* Rb2Ra2O3 [C2/m]: r²SCAN+rVV10 mean atomic volume 26.4 Å³/atom
* Zr2PdGa2 [P4/mbm]: r²SCAN mean atomic volume 18.0 Å³/atom